r2SCAN+rVV10 predicts that BaAg₂SiTe₃Se in P1 has a 24 component of the elastic stiffness tensor in Voigt notation of -5.5 GPa, a 25 component of the elastic stiffness tensor in Voigt notation of 4.6 GPa, a 26 component of the elastic stiffness tensor in Voigt notation of -7.5 GPa, a 34 component of the elastic stiffness tensor in Voigt notation of -5.6 GPa, a 35 component of the elastic stiffness tensor in Voigt notation of 9.5 GPa and a 36 component of the elastic stiffness tensor in Voigt notation of -1.5 GPa.
DFT-r2SCAN predicts that Mg₄Pd₅Ga in P4/mmm has a 11 component of the elastic stiffness tensor in Voigt notation of 126 GPa, a 12 component of the elastic stiffness tensor in Voigt notation of 105 GPa, a 13 component of the elastic stiffness tensor in Voigt notation of 106 GPa, a 33 component of the elastic stiffness tensor in Voigt notation of 120 GPa, a 44 component of the elastic stiffness tensor in Voigt notation of 66.8 GPa and a 66 component of the elastic stiffness tensor in Voigt notation of 60.6 GPa.
r2SCAN+rVV10 gives TaIrTe₄ in Cm a 44 component of the elastic stiffness tensor in Voigt notation of 36.0 GPa, a 55 component of the elastic stiffness tensor in Voigt notation of 9.4 GPa, a 66 component of the elastic stiffness tensor in Voigt notation of 21.1 GPa, a 15 component of the elastic stiffness tensor in Voigt notation of 1.8 GPa, a 25 component of the elastic stiffness tensor in Voigt notation of -4.1 GPa and a 35 component of the elastic stiffness tensor in Voigt notation of -21.9 GPa.
DFT-r2SCAN predicts that Sr₇Ir₄O₁₅ in P2₁ has a 44 component of the elastic stiffness tensor in Voigt notation of 48.2 GPa, a 55 component of the elastic stiffness tensor in Voigt notation of 61.5 GPa, a 66 component of the elastic stiffness tensor in Voigt notation of 58.7 GPa, a 15 component of the elastic stiffness tensor in Voigt notation of -21.5 GPa, a 25 component of the elastic stiffness tensor in Voigt notation of -0.6 GPa and a 35 component of the elastic stiffness tensor in Voigt notation of -25.3 GPa.